Calculated properties

rh-In2O3, (0001) slab, outermost layer In, subsurface 3 O, from the bulk band edges by HSE => surface electron affinity χ 4.6 eV [expt.: In2O3 (Ia-3): surface electron affinity 4.5 eV]
Ba3MgGeN4 [Pnna], (011) surface, ending in Ba over MgN2, from the bulk band edges by HSE => surface electron affinity χ 0.3 eV
ZnPt(CN)4 [#132], (102) slab, outermost layer CN, subsurface CN and ZnPt, from the bulk band edges by r²SCAN => surface electron affinity χ 3.1 eV
cubic SrTiO3, (110) slab, outermost layer half a layer of O, subsurface SrTiO, from the bulk band edges by HSE => surface electron affinity χ 3.8 eV [expt.: SrTiO3 (Pm-3m): surface electron affinity 3.9 eV]